Computed values

RbCm<sub>2</sub>F<sub>8</sub> (space group C2/m)
functional: HSE06 hybrid DFT
calculated VBM–CBM gap: 0.0 eV

Co1 Ni1 W2 (space group C2/m)
functional: DFT (PBEsol)
volume: 13 A^3/atom

P63/mmc Ti2AlN(0001) on P21/c La2SiO5(010)
functional: r2SCAN+rVV10
remark: this method failed a lab check: work of separation
ideal work of separation (W<sub>sep</sub>): 1.49 J/m²

C<sub>8</sub>H<sub>12</sub>CdCl<sub>2</sub>N<sub>6</sub>O<sub>6</sub> (space group P-1)
functional: r2SCAN+rVV10
C–C nearest-neighbor distance: 1.37 angstrom
shortest Cd–N bond length: 2.31 angstrom
shortest Cd–O bond length: 2.33 angstrom
shortest H–Cl bond length: 2.42 angstrom
shortest Cd–Cl bond length: 2.59 angstrom

I6 In2 Na1 Pu1 (space group R3)
functional: r2SCAN+rVV10
unsigned on-site spin magnetic moment (Pu, w/ SOC): 4.75 Bohr magnetons
total spin mag. moment incl. SO coupling: 4.87 μB per formula unit

Y2AgSb4 (space group P-4m2)
functional: r2SCAN+rVV10
yttrium 4d density of states at the Fermi energy per eV per yttrium atom: 0.30
silver 4d density of states at the Fermi energy per eV per silver atom: 0.090
antimony 5s density of states at the Fermi energy per eV per antimony atom: 0.031
antimony 5p density of states at the Fermi energy per eV per antimony atom: 0.46

Al1 B3 P4 (space group R3m)
functional: r2SCAN meta-GGA
volume: 14 A^3/atom

Cu1 S2 Sb1 (space group Pnma)
functional: r2SCAN+rVV10
magnitude of the Sb quadrupole coupling constant: 175 MHz
Sb NQR frequency ν<sub>NQR</sub> (highest line): 51.1 MHz

ordered In<sub>0.5</sub>Al<sub>0.5</sub>P (space group P-4m2), substitutional cerium impurity at the indium site, in the growth limit that most favours this defect
functional: r2SCAN with HSE06 band edges
charge-state +1 formation energy (E<sub>F</sub> at the VB maximum): 1.89 eV
charge-state 0 formation energy (E<sub>F</sub> at the VB maximum): 2.29 eV
charge-state -1 formation energy (E<sub>F</sub> at the VB maximum): 4.85 eV
charge-state -2 formation energy (E<sub>F</sub> at the VB maximum): 7.58 eV

Li3 O4 Os1 (space group C2/m), (010) surface, 7.2 Å thick
functional: r2SCAN+D3(BJ)
remark: not the ground state
D(E) averaged from about 0.2 eV below to about 0.2 eV above E<sub>F</sub>: 0.171 states/eV per atom
spin polarization P close to the Fermi level: -13.83 %
largest on-site spin moment: 1.330 Bohr magnetons

Ca1 N2 O6 Y6 (space group Fm-3m)
functional: r2SCAN meta-GGA
volume: 15 A^3/atom

Br6 Sc1 Y1 (space group C2)
functional: r2SCAN+rVV10
E<sub>f</sub>: -2.0 eV/atom

YScO2 (space group R-3m), (01-12) surface
functional: r2SCAN meta-GGA
surface energy γ: 0.9 J/m²

As1 Cu2 S3 (space group Cc)
functional: r2SCAN meta-GGA
shear modulus G: 16.7 GPa
Young modulus: 45.7 GPa
Poisson's ratio ν: 0.37
crystal density: 4.41 g/cm³
B: 52.3 GPa
universal elastic anisotropy (A<sub>U</sub>): 4.3

Mn1 O6 Ti2 Zn1 (space group R3)
functional: r2SCAN+U
net magnetization: 0.0 μB/atom

BaSr3Sb2O (space group I4mm)
functional: r2SCAN+rVV10
convex hull distance ΔE<sub>hull</sub>: 0.0 meV per atom
crystal binding energy relative to isolated atoms: 4.22 eV/atom
crystal density: 4.96 g/cm³
heat of formation with spin-orbit effects included: -1.866 eV/atom